Computed values

Task: estimate the DFT (r2SCAN) result for YFe2B2 in P-1.
Answer: single-crystal elastic constant C45 11.0 GPa, single-crystal elastic constant C46 11.1 GPa and single-crystal elastic constant C56 7.5 GPa

Q: What does r2SCAN+D3 give for amorphous Ge22Se62.4Te15.6 (remark: a learned potential made the glass)?
A: The formation energy E_f is -0.095 eV/atom.

Task: estimate the DFT (PBEsol) result for Fe substituting for Rh in HfZrMoRh in F-43m (1 in 8).
Answer: ΔE_sub 1.6 eV

Task: estimate the DFT (r2SCAN) result for LaYSeS in R3m, rhombohedral.
Answer: volume-normalized absorption cross section of a small nanosphere in water (400–700 nm) 44 μm²/μm³ and volume-normalized absorption cross section of a small nanosphere in water (700–1350 nm) 7.4 μm²/μm³

Task: estimate the PET-OMat-S (machine-learned potential) result for CaLa₂Ag₅Au in Amm2, orthorhombic.
Answer: vt (polycrystal) 1.306 km/s and Debye temperature (elastic) 150.4 K

Q: What does r2SCAN with HSE06 band edges give for P substituting for Si (P_Si) in delta-strontium metasilicate (2i site at (0.27, 0.77, 0.98), under the growth conditions most favorable for the defect)?
A: The defect formation energy at the valence band maximum (q = +1) is -2.91 eV and the defect formation energy at the valence band maximum (q = -1) is 6.67 eV.

Task: estimate the DFT (r2SCAN) result for YbZn2As2 in P-3m1.
Answer: principal EFG component Vzz at the Zn site 0.52 ×10²¹ V/m², asymmetry parameter η of the Zn EFG tensor 0.00, Zn quadrupolar coupling constant CQ (absolute value) 1.54 MHz, highest ν_NQR(Zn) 0.463 MHz, principal EFG component Vzz at the As site -2.01 ×10²¹ V/m² and asymmetry parameter η of the As EFG tensor 0.00

Task: estimate the DFT (r2SCAN) result for SrCa5S6 in C2/m (at 300 K).
Answer: cubic force at classical thermal amplitudes (% of harmonic) 17 and percentage contribution of four-phonon processes to the scattering of heat-carrying phonons 11

Q: What does HISS give for Ra₂Zn₄AsP₃ in Amm2, orthorhombic?
A: The calculated E_gap is 0.8 eV.

Q: What does DFT (r2SCAN) give for thiogallate-type cadmium aluminum sulfide?
A: The calculated density is 3.07 g/cm³, the E_hull (compound itself excluded from the hull) is -41 meV/atom and the cohesion energy is 4.03 eV/atom.
Experiment gives CdAl2S4 (I-4) a density of 3.062 g/cm³ (tetragonal, calculated from X-ray cell).

Q: What does hybrid DFT (HSE06) give for Mg₁₄CoMnO₁₆ in P4/mmm, tetragonal?
A: The optical dielectric constant is 3.18, the index of refraction is 1.78, the birefringence magnitude is 0.015, the R (below Eg) is 0.079 and the optical polarizability is 30.4 Å³ per formula unit.

Q: What does DFT (r2SCAN) give for crystalline Zr3MoN4 on amorphous ZrO2 with 2 O/nm² between them (remark: a learned potential made the glass)?
A: The metal work function after separation from the dielectric is 4.794 eV and the unrelaxed work of adhesion is 4.520 J/m^2.

Q: What does DFT (r2SCAN) give for B19 TiPt in Pmma, orthorhombic (uniaxial strain ∥ [001]: +1.5%)?
A: The min. optical phonon freq. at Γ (imag. as negative) is 68.25 cm⁻¹.

Task: estimate the DFT (r2SCAN) result for Pd₆GeSb in P4/mmm, tetragonal (remark: metallic, and in good metals electrons carry most of the heat).
Answer: ratio of bulk to shear moduli (K/G) 3.31, longitudinal speed of sound 4.58 km/s, S-wave velocity VS 2.13 km/s, vm 2.40 km/s, T_Debye 286 K and minimum lattice thermal conductivity κ_min 0.79 W/m-K

Q: What does DFT (r2SCAN) give for the Al_In–In_Al double antisite in In₂AlN₃ in Cmc2₁, orthorhombic (charge: 0)?
A: The antisite pair formation energy (nearby sites) is 0.69 eV.

Q: What does r2SCAN+rVV10 give for Tl₂ThBr₆ in P2₁/c, monoclinic?
A: The formation energy relative to the convex hull is 19 meV/atom, the cohesion energy is 3.74 eV/atom, the calculated density is 5.83 g/cm³ and the SOC-corrected formation energy is -1.487 eV/atom.

Q: What does r2SCAN+rVV10 give for Hg₂SnSiP₄ in I4̄, tetragonal?
A: The average volume per atom is 23 Å^3/atom.

Q: What does r2SCAN+rVV10 give for BaB₂Te₂S₆ in P1̄, triclinic?
A: The formation energy relative to the convex hull is 119 meV/atom, the cohesion energy is 4.11 eV/atom, the calculated density is 3.43 g/cm³ and the SOC-corrected formation energy is -0.631 eV/atom.

Q: What does r2SCAN+U+rVV10 shifted to the HSE06 gap give for Fr₂NaMoBr₆ in Fm3̄m, cubic?
A: The n∞ is 1.91, the optical dielectric constant is 3.64, the 589 nm refractive index is 1.97, the Abbe value is 21, the lowest photon energy with direct absorption coefficient α_dir ≥ 1 μm⁻¹ is 3.69 eV and the calculated absorption onset energy minus bandgap is 0.60 eV.

Task: estimate the r2SCAN+U result for MgNi₂O₄ in Cmcm, orthorhombic.
Answer: single-crystal elastic constant C11 362 GPa, single-crystal elastic constant C12 109 GPa, single-crystal elastic constant C13 95.7 GPa, single-crystal elastic constant C22 340 GPa, single-crystal elastic constant C23 134 GPa and single-crystal elastic constant C33 343 GPa

Task: estimate the DFT (r2SCAN) result for La₂Ge₂VN₅ in C2, monoclinic.
Answer: average volume per atom 15 Å^3/atom

Task: estimate the DFT (r2SCAN) result for CaNi₂Ge₂ in I4/mmm, tetragonal.
Answer: elongation of the crystal's equilibrium form 1, degree of flatness of the equilibrium particle shape 1.32, weighted surface energy of the Wulff shape 1.14 J/m^2, nanoparticle formation energy (size 5 nm) -0.407 eV/atom and equilibrium morphology sphericity 0.92

Task: estimate the DFT (r2SCAN) result for Ag₇BiF₁₂ in R3̄, rhombohedral.
Answer: principal EFG component Vzz at the Bi site -11.3 ×10²¹ V/m², asymmetry parameter η of the Bi EFG tensor 0.00, Bi quadrupolar coupling constant CQ (absolute value) 115 MHz and highest ν_NQR(Bi) 19.2 MHz

Task: estimate the r2SCAN+rVV10 result for Rb₂TlGeBr₅ in Cmc2₁, orthorhombic.
Answer: shortest Ge–Br bond length 2.50 angstrom, shortest Tl–Br bond length 3.08 angstrom and shortest Rb–Br bond length 3.36 angstrom